DFT results

| Formula | Symmetry | Functional | Result |
|---|---|---|---|
| TlInS | P2$_{1}$/m | r2SCAN+rVV10 | DOS at the Fermi level 0.012 per eV per atom |
| YSn$_{3}$ | I4/mmm | r2SCAN meta-GGA | density of electronic states g(E) within roughly 0.4 eV on either side of the Fermi level 0.433 states/eV per atom |
| C10H23NOZn | P-1 | r2SCAN+rVV10 | bulk modulus 10 GPa |
| Zr3Rh2Ir | Cmmm | r2SCAN meta-GGA | heat of formation -0.83 eV/atom |